First-principles data

| Formula | Space group | Theory | Result |
|---|---|---|---|
| CsAlBr4 | Pnma | r2SCAN+rVV10 | mean Bader basin volume V_Bader of Cs 40.2 Å³; mean Bader basin volume V_Bader of Al 5.2 Å³; mean Bader basin volume V_Bader of Br 43.1 Å³ |
| Ce(CN2)F | Cmcm | DFT (r2SCAN) | mean Bader basin volume V_Bader of Ce 17.3 Å³; mean Bader basin volume V_Bader of C 5.4 Å³; mean Bader basin volume V_Bader of N 14.3 Å³; mean Bader basin volume V_Bader of F 13.3 Å³ |
| Sr3La2Co4FeO15 | P1 | r2SCAN+U | mean Bader basin volume V_Bader of Sr 15.0 Å³; mean Bader basin volume V_Bader of La 17.1 Å³; mean Bader basin volume V_Bader of Co 6.9 Å³; mean Bader basin volume V_Bader of Fe 6.8 Å³; mean Bader basin volume V_Bader of O 11.4 Å³ |
| K2Pd3Se4 | Fddd | r2SCAN+rVV10 | mean Bader basin volume V_Bader of K 22.0 Å³; mean Bader basin volume V_Bader of Pd 20.5 Å³; mean Bader basin volume V_Bader of Se 29.5 Å³ |
| ErRhGa | Pnma | DFT (r2SCAN) | mean Bader basin volume V_Bader of Er 15.4 Å³; mean Bader basin volume V_Bader of Rh 23.0 Å³; mean Bader basin volume V_Bader of Ga 16.5 Å³ |
| LaNb3O9 | C2/m | DFT (r2SCAN) | mean Bader basin volume V_Bader of La 17.0 Å³; mean Bader basin volume V_Bader of Nb 9.1 Å³; mean Bader basin volume V_Bader of O 14.8 Å³ |
| NiPtZn | Amm2 | DFT (r2SCAN) | mean Bader basin volume V_Bader of Ni 11.0 Å³; mean Bader basin volume V_Bader of Pt 17.6 Å³; mean Bader basin volume V_Bader of Zn 10.4 Å³ |
| In2(N2H6)F8·2H2O | P-1 | r2SCAN+rVV10 | mean Bader basin volume V_Bader of N 11.7 Å³; mean Bader basin volume V_Bader of H 1.7 Å³; mean Bader basin volume V_Bader of In 10.7 Å³; mean Bader basin volume V_Bader of O 16.4 Å³; mean Bader basin volume V_Bader of F 15.2 Å³ |
| CsLiAgCl3 | Cmcm | r2SCAN+rVV10 | mean Bader basin volume V_Bader of Cs 38.3 Å³; mean Bader basin volume V_Bader of Li 3.6 Å³; mean Bader basin volume V_Bader of Ag 20.1 Å³; mean Bader basin volume V_Bader of Cl 31.1 Å³ |
| Ti5NiSb2 | I4/mcm | DFT (r2SCAN) | mean Bader basin volume V_Bader of Ti 12.4 Å³; mean Bader basin volume V_Bader of Ni 18.4 Å³; mean Bader basin volume V_Bader of Sb 28.9 Å³ |
| La4MgGe2 | Cc | DFT (r2SCAN) | mean Bader basin volume V_Bader of La 28.2 Å³; mean Bader basin volume V_Bader of Mg 26.7 Å³; mean Bader basin volume V_Bader of Ge 36.2 Å³ |
| CoRuS4 | P21/c | DFT (r2SCAN) | mean Bader basin volume V_Bader of Co 10.0 Å³; mean Bader basin volume V_Bader of Ru 13.6 Å³; mean Bader basin volume V_Bader of S 16.0 Å³ |
| LaTa4Ge2 | Cmmm | DFT (r2SCAN) | mean Bader basin volume V_Bader of La 21.4 Å³; mean Bader basin volume V_Bader of Ta 18.5 Å³; mean Bader basin volume V_Bader of Ge 22.0 Å³ |
| TiCu3Zn4 | P4/mmm | DFT (r2SCAN) | mean Bader basin volume V_Bader of Ti 10.8 Å³; mean Bader basin volume V_Bader of Cu 13.5 Å³; mean Bader basin volume V_Bader of Zn 13.7 Å³ |
| Ca3MgCu3 | P21/m | DFT (r2SCAN) | mean Bader basin volume V_Bader of Ca 20.9 Å³; mean Bader basin volume V_Bader of Mg 10.5 Å³; mean Bader basin volume V_Bader of Cu 33.8 Å³ |
| Th(SO4)(TeO3) | P21/c | DFT (r2SCAN) | mean Bader basin volume V_Bader of Th 16.8 Å³; mean Bader basin volume V_Bader of Te 21.4 Å³; mean Bader basin volume V_Bader of S 3.4 Å³; mean Bader basin volume V_Bader of O 14.8 Å³ |
| Na3Tl3IrO8 | R-3m | DFT (r2SCAN) | mean Bader basin volume V_Bader of Na 8.3 Å³; mean Bader basin volume V_Bader of Tl 17.7 Å³; mean Bader basin volume V_Bader of Ir 11.8 Å³; mean Bader basin volume V_Bader of O 14.7 Å³ |
| Sr2NbWO6 | Fm-3m | r2SCAN+U | mean Bader basin volume V_Bader of Sr 16.6 Å³; mean Bader basin volume V_Bader of Nb 8.8 Å³; mean Bader basin volume V_Bader of W 11.8 Å³; mean Bader basin volume V_Bader of O 13.1 Å³ |
| La2Zn4Al3Si | P-4m2 | DFT (r2SCAN) | mean Bader basin volume V_Bader of La 22.9 Å³; mean Bader basin volume V_Bader of Zn 21.2 Å³; mean Bader basin volume V_Bader of Al 14.4 Å³; mean Bader basin volume V_Bader of Si 21.9 Å³ |
| USiO4 | I41/amd | r2SCAN+U | mean Bader basin volume V_Bader of U 15.8 Å³; mean Bader basin volume V_Bader of Si 2.8 Å³; mean Bader basin volume V_Bader of O 14.5 Å³ |
| YPtCuSi2 | P4/nmm | DFT (r2SCAN) | mean Bader basin volume V_Bader of Y 14.9 Å³; mean Bader basin volume V_Bader of Pt 25.7 Å³; mean Bader basin volume V_Bader of Cu 14.7 Å³; mean Bader basin volume V_Bader of Si 13.8 Å³ |
| HfTi2TaN4 | P2/m | DFT (r2SCAN) | mean Bader basin volume V_Bader of Hf 10.4 Å³; mean Bader basin volume V_Bader of Ti 8.0 Å³; mean Bader basin volume V_Bader of Ta 11.0 Å³; mean Bader basin volume V_Bader of N 11.3 Å³ |
| V2Cr4Ga3C3 | C2/c | DFT (r2SCAN) | mean Bader basin volume V_Bader of V 9.3 Å³; mean Bader basin volume V_Bader of Cr 9.7 Å³; mean Bader basin volume V_Bader of Ga 16.8 Å³; mean Bader basin volume V_Bader of C 10.0 Å³ |
| Ni10GeB3 | Fm-3m | DFT (r2SCAN) | mean Bader basin volume V_Bader of Ni 10.3 Å³; mean Bader basin volume V_Bader of Ge 13.2 Å³; mean Bader basin volume V_Bader of B 7.2 Å³ |